| crystal | space group | method | result |
|---|---|---|---|
| Ga2ScYO4Se2 | I4mm | TASK | electron effective mass m* 0.29 m₀ |
| PbSn0.5Ti0.5O3/SrSn0.5Ti0.5O3 heterostructure grown on PbSn0.5Ti0.5O3(001) | - | a dielectric-dependent hybrid + spin-orbit coupling | valence band step from the second layer to the first layer 0.987 eV; calculated Eg(first layer) 3.30 eV; calculated Eg(second layer) 5.13 eV |